DFT results

| crystal | symmetry | functional | unit-cell volume [Å³] | number of atoms in the cell |
|---|---|---|---|---|
| Na4Pt5H2 | P4/mnc | r²SCAN+rVV10 | 343.0 | 22 |